Computed values

Formula, Space group, Method, Result
Cu5FeO8, "F-43m, no. 216", r²SCAN+U, mean Bader basin volume V_Bader of Cu 8.4 Å3; mean Bader basin volume V_Bader of Fe 9.5 Å3; mean Bader basin volume V_Bader of O 11.2 Å3
YSc2MgGa4, "R-3m, no. 166", r²SCAN, mean Bader basin volume V_Bader of Y 16.1 Å3; mean Bader basin volume V_Bader of Sc 12.8 Å3; mean Bader basin volume V_Bader of Mg 6.5 Å3; mean Bader basin volume V_Bader of Ga 27.5 Å3